According to BEEF-vdW, α-lanthanum(III) sulfide has a volume of the conventional unit cell (20 atoms) of 510.8 Å³ and a volume per atom of 25.54 Å³.
According to r2SCAN, HfO12Pb4Ti3 [No. 107] has a cell volume V (40 atoms) of 530.8 Å³.
According to r²SCAN+rVV10, BGa5N6 [No. 189] has a volume of the conventional unit cell of 148.8 Å³, a number of formula units Z of 1 and a volume per atom of 12.40 Å³.
According to MS-PBEl, IrTa3Zr2 [No. 166] has a unit cell volume (hexagonal axes, Z = 3) of 343.9 Å³ and a volume per atom of 19.11 Å³.
At the rVV10 level, SnSeS [P2/m] shows a conventional cell volume of 155.3 Å³ and a number of formula units Z of 2.
According to r²SCAN+rVV10, lead fluoride iodide [No. 166] has a conventional cell volume (hexagonal axes, 18 atoms) of 518.0 Å³.
At the r²SCANh level, perovskite barium zirconium trisulfide [No. 62] shows a unit cell volume (Z = 4) of 501.2 Å³.
According to MACE-MPA-0 (machine-learned potential), Ge3Pb4SiSr4 [No. 6] has a unit cell volume (12 atoms) of 355.1 Å³.